Compound & Space group & Method & Remark & Result \\
\hline
NbPd₅Ag₂ & I4/mmm & r²SCAN & - & cell volume V (16 atoms) 251.0 Å³ \\
VZn₃Pt₅ & Imm2 & HISS & doubtful: it relaxed to a cell whose proportions differ from the given one's by over 8% & conventional cell volume (18 atoms) 260.3 Å³; volume per atom 14.46 Å³ \\
Ca₅Sn₃O & I4/mcm & r²SCAN & - & cell volume (36 atoms) 1012 Å³ \\
ScSb (scandium antimonide) & P6₃/mmc & PBEsol & - & volume of the unit cell 197.8 Å³; number of atoms in the cell 8 \\